Calculated properties

When TiVO₄ (space group Cmmm) is calculated with DFT-r2SCAN, the unit-cell volume is 121.5 Å³ and the number of atoms in the cell is 12.

We ran DFT-PBEsol on Al₃CoRu₂ (space group P4/mmm) and found that its unit-cell volume (Z = 1) is 75.64 Å³.

We ran DFT-PBEsol on In₂NP (space group P3m1) and found that its unit-cell volume is 80.52 Å³, its number of formula units Z is 1 and its volume per atom is 20.13 Å³.

We ran DFT-r2SCAN on Zn₂CaF₆ (space group Pnma) and found that its unit-cell volume is 442.1 Å³ and its number of atoms in the cell is 36.

We ran r²SCAN+rVV10 on NiCuAuSe (space group Immm) and found that its unit-cell volume is 2434 Å³ and its number of atoms in the cell is 160.

We ran DFT-PBE on HgRbCl₃ (space group Pm3̄m) and found that its unit-cell volume (5 atoms) is 154.2 Å³.

We ran DFT-PBEsol on Mg₃SbAs (space group Pmm2) and found that its unit-cell volume (Z = 1) is 131.1 Å³.

We ran PET-OMAD-S (machine-learned potential) on AlIn₇P₃Sb₅ (space group P3m1) and found that its unit-cell volume is 483.1 Å³, its number of atoms in the cell is 16 and its volume per atom is 30.19 Å³.

When 2H-SiC is calculated with DFT-PBE, the unit-cell volume is 42.00 Å³ and the number of formula units Z is 2.

When MoNb (space group Pm3̄m) is calculated with DFT-r2SCAN, the unit-cell volume is 33.71 Å³, the number of atoms in the cell is 2 and the volume per atom is 16.86 Å³.

When Hg3(SCN)2 (space group C2/m) is calculated with r²SCAN+D4, the unit-cell volume (Z = 2) is 393.3 Å³ and the volume per atom is 21.85 Å³.

When Ac₃PrRb₄O₈ (space group R3̄m) is calculated with DFT-r2SCAN, the unit-cell volume (hexagonal axes) is 1002 Å³ and the number of atoms in the cell is 48.

When Y₂C (space group R3̄m) is calculated with DFT-HSE06, the unit-cell volume (hexagonal axes) is 207.6 Å³ and the number of formula units Z is 3.

When SnNi₂Co (space group P4/mmm) is calculated with SevenNet-l3i5 (machine-learned potential), the unit-cell volume (4 atoms) is 51.86 Å³.

We ran r²SCAN+rVV10 on MgSb2Se4 (space group Fd-3m) and found that its unit-cell volume (Z = 8) is 1566 Å³.

We ran r²SCAN+U on Ta₄Ti₄ZnCu₅O₂₄ (space group P222) and found that its unit-cell volume (Z = 1) is 413.4 Å³.

We ran DFT-PBEsol on ZnPt₂IrSc₄ (space group R3̄m) and found that its unit-cell volume (hexagonal axes, Z = 3) is 411.9 Å³.

When Sn7Ge24MoSbTe31 (space group R3m) is calculated with r²SCAN+rVV10, the unit-cell volume (hexagonal axes) is 5418 Å³, the number of formula units Z is 3 and the volume per atom is 28.22 Å³.

We ran MS1 on B19 IrMo (space group Pmma) and found that its unit-cell volume is 58.05 Å³, its number of atoms in the cell is 4 and its volume per atom is 14.51 Å³.

We ran r²SCAN+rVV10 on Mo₂VSe₆ (space group P3̄1m) and found that its unit-cell volume (Z = 1) is 184.0 Å³ and its volume per atom is 20.44 Å³.

When Ag₃K₃P₂ (space group R3̄m) is calculated with r²SCAN+rVV10, the unit-cell volume (hexagonal axes, Z = 3) is 617.0 Å³ and the volume per atom is 25.71 Å³.

When TiLa₂O₅ (space group Cmc2₁) is calculated with DFT-r2SCAN, the unit-cell volume (Z = 4) is 499.8 Å³ and the volume per atom is 15.62 Å³.

When YSb₃Se₆ (space group P2₁/m) is calculated with r²SCAN+rVV10, the unit-cell volume (20 atoms) is 554.8 Å³.

When NiCaCN (space group P4/nmm) is calculated with r²SCAN+rVV10, the unit-cell volume (Z = 2) is 87.12 Å³.